PBEsol run on hexagonal Lu1 Pd1 Sn1 [P-62m] finished: volume of the unit cell (9 atoms) = 182.8 Å³, volume per atom = 20.31 Å³
r²SCAN run on ZnHfMoO6 [P-1] finished: unit-cell volume (Z = 8) = 823.0 Å³
CHGNet 0.3.0 (machine-learned potential) run on orthorhombic O2 Sn1 [Pccn] finished: unit cell volume = 446.5 Å³, number of formula units Z = 8, volume per atom = 18.60 Å³
BEEF-vdW run on tetragonal Mg1 Se2 Zn1 [I-42d] finished: conventional cell volume = 409.9 Å³, number of formula units Z = 4, volume per atom = 25.62 Å³
HSE06 run on orthorhombic Co1 P2 Ru1 Y1 [F222] finished: cell volume (Z = 4) = 285.7 Å³
HISS+SOC run on cubic Cs3 I1 O1 [Pm-3m] finished: volume of the unit cell (Z = 1) = 199.4 Å³, volume per atom = 39.89 Å³
MACE-MPA-0 (machine-learned potential) run on Ti3Fe2In [P4/mmm] finished: unit-cell volume = 90.64 Å³, number of formula units Z = 1, volume per atom = 15.11 Å³
PBEsol run on rhombohedral Cd2 S5 Se1 Zn4 [R3m] finished: conventional cell volume (hexagonal axes) = 773.2 Å³, number of formula units Z = 3
MS-PBEl run on tetragonal Rh1 Ti2 [I4/mmm] finished: unit cell volume = 91.87 Å³, number of atoms in the cell = 6
r²SCAN run on CsCrAs2S7 [C2] (remark: not the ground state) finished: conventional cell volume (22 atoms) = 611.0 Å³
r²SCAN+D3(BJ) run on monoclinic S8 Sn1 Ti1 V2 [P2/m] finished: unit-cell volume (Z = 1) = 232.9 Å³, volume per atom = 19.41 Å³
r²SCAN run on tetragonal Pt4 V1 Zn3 [P4/mmm] finished: unit cell volume = 114.0 Å³, number of atoms in the cell = 8, volume per atom = 14.25 Å³
rMS-RPBEl run on Ti2Cu2WRu3 [P4mm] finished: volume of the conventional unit cell = 111.5 Å³, number of atoms in the cell = 8
r²SCANh run on tetragonal Ag1 B1 S2 [I-42d] finished: volume of the unit cell (16 atoms) = 257.4 Å³
vdW-DF-cx run on orthorhombic O4 Si1 Ti1 [Cmmm] finished: cell volume (12 atoms) = 110.7 Å³
SevenNet-0 (machine-learned potential) run on orthorhombic Mn1 Ti1 Zr1 [Imma] (remark: doubtful: it relaxed to a cell whose proportions differ from the given one's by over 8%) finished: cell volume = 199.2 Å³, number of atoms in the cell = 12
r²SCAN run on tetragonal Al5 Ru1 Sc1 [P4/mmm] finished: volume of the conventional unit cell (Z = 1) = 118.6 Å³
PBEsol run on monoclinic Cd1 Pb2 Sn3 Te6 [C2/m] finished: unit cell volume (24 atoms) = 748.6 Å³, volume per atom = 31.19 Å³
r²SCAN run on cubic Cs2 F6 Ga1 Tl1 [Fm-3m] finished: cell volume = 768.4 Å³, number of atoms in the cell = 40, volume per atom = 19.21 Å³
HSE06 run on monoclinic Li1 S2 Sb1 [C2/c] finished: volume of the conventional unit cell = 343.4 Å³, number of atoms in the cell = 16, volume per atom = 21.46 Å³
r²SCAN run on orthorhombic Au1 Ge1 La2 [Amm2] finished: unit-cell volume = 222.9 Å³, number of atoms in the cell = 8, volume per atom = 27.86 Å³
r²SCAN run on orthorhombic As3 Ga1 In3 P1 [Pmm2] finished: unit-cell volume = 210.2 Å³, number of formula units Z = 1
r²SCAN run on cubic GaP finished: cell volume V = 162.3 Å³, number of formula units Z = 4, volume per atom = 20.28 Å³
MACE-MPA-0 (machine-learned potential) run on rhombohedral Al1 Cr1 F6 [R-3] finished: cell volume (hexagonal axes, 24 atoms) = 305.5 Å³